compound  symmetry  system  theory  average volume per atom [Å³ per atom]
monoclinic Al2Cu4InS4ScSe4  C2  -2% (100) biaxial strain  r2SCAN  20.8
tetragonal Ag4Cu3  I4/mmm  -  HSE12s  15.5
orthorhombic GeSiTi  Imm2  -  TPSS  14.7
TiAgZnAl  F-43m  -  AM05  15.5